First-principles data

Calculations on the (201) surface plane of K₂TiO₄ (C2/c, no. 15) with r²SCAN yield a surface energy of 0.49 J/m². Calculations on the (001) surface plane of calcium acetylide (I4/mmm, no. 139) (outermost layer C, subsurface Ca) with r²SCAN yield a surface energy of 0.65 J/m². Calculations on the (110) surface plane of Heusler GaMnCo₂ (8.0 Å film) with PET-OMat-S (machine-learned potential) yield a surface energy of 2.15 J/m². With r²SCAN, we obtain for the (332) surface of Nb4ZnSi (P4/mcc) a surface energy of 2.45 J/m².